Simulation summary

When Na$_2$Cr$_2$SnSe$_6$ (C2/m, monoclinic) is calculated with r²SCAN, the absolute local spin moment on Cr including SOC is 2.91 μB.

When hexagonal U$_2$N$_3$ is calculated with r²SCAN, the absolute local spin moment on U including SOC is 1.12 μB, the absolute local spin moment on N including SOC is 0.12 μB and the total spin moment (SOC included) is 2.74 μB per formula unit.